{"compound": "monoclinic Sr(SCN)2", "space_group": "C2/c", "system": "self-localized hole", "method": "r2SCAN", "polaron stabilization energy [eV]": 0.36, "level position above the VBM [eV]": 1.16, "lattice distortion energy [eV]": 0.80}
{"compound": "triclinic SrSc2(SeO3)4", "space_group": "P-1", "system": "self-localized hole", "method": "r2SCAN", "polaron stabilization energy [eV]": 0.83, "level position above the VBM [eV]": 2.17, "lattice distortion energy [eV]": 1.34, "barrier height for site-to-site hopping [eV]": 0.37}
{"compound": "Ba2ZnF6", "space_group": "I4/mmm", "system": "self-trapped hole", "method": "r2SCAN", "polaron stabilization energy [eV]": 1.17, "level position above the VBM [eV]": 2.84, "lattice distortion energy [eV]": 1.60, "barrier height for site-to-site hopping [eV]": 0.40}
{"compound": "trigonal ScAlTeO6", "space_group": "P-31c", "system": "electron trapped by its own lattice distortion", "method": "r2SCAN", "polaron stabilization energy [eV]": 0.85, "level depth from the CBM (E_CBM − E) [eV]": 2.24, "lattice distortion energy [eV]": 1.39, "barrier height for site-to-site hopping [eV]": 0.54}
{"compound": "triclinic GaPSeS3", "space_group": "P1", "system": "self-localized hole", "method": "r2SCAN", "polaron stabilization energy [eV]": 0.02, "level position above the VBM [eV]": 0.36, "lattice distortion energy [eV]": 0.34}
{"compound": "orthorhombic CsSeCN", "space_group": "Pnma", "system": "self-localized hole", "method": "r2SCAN+rVV10", "polaron stabilization energy [eV]": 0.38, "level position above the VBM [eV]": 1.09, "lattice distortion energy [eV]": 0.71, "barrier height for site-to-site hopping [eV]": 0.04}
{"compound": "Ca3Ti2O7", "space_group": "Cmc21", "system": "self-trapped electron", "method": "r2SCAN", "polaron stabilization energy [eV]": 0.05, "level depth from the CBM (E_CBM − E) [eV]": 0.73, "lattice distortion energy [eV]": 0.68}
{"compound": "delafossite CuInO2", "space_group": "R-3m", "system": "self-localized hole", "method": "r2SCAN", "remark": "no self-trapped carrier was found", "polaron stabilization energy [eV]": 0.00}
{"compound": "Y2WO6", "space_group": "P212121", "system": "self-trapped hole", "method": "r2SCAN", "polaron stabilization energy [eV]": 1.03, "level position above the VBM [eV]": 2.38, "lattice distortion energy [eV]": 1.35, "barrier height for site-to-site hopping [eV]": 0.34}
{"compound": "trigonal Ti2SnO6", "space_group": "P-31m", "system": "self-localized hole", "method": "r2SCAN", "polaron stabilization energy [eV]": 0.49, "level position above the VBM [eV]": 1.51, "lattice distortion energy [eV]": 1.02, "barrier height for site-to-site hopping [eV]": 0.08}
{"compound": "AlWO4", "space_group": "C2/m", "system": "self-trapped electron", "method": "r2SCAN", "polaron stabilization energy [eV]": 0.41, "level depth from the CBM (E_CBM − E) [eV]": 1.05, "lattice distortion energy [eV]": 0.64, "barrier height for site-to-site hopping [eV]": 0.15}
{"compound": "orthorhombic C6H7BrO3", "space_group": "P212121", "system": "self-localized hole", "method": "r2SCAN+rVV10", "polaron stabilization energy [eV]": 0.21, "level position above the VBM [eV]": 0.59, "lattice distortion energy [eV]": 0.38, "barrier height for site-to-site hopping [eV]": 0.06}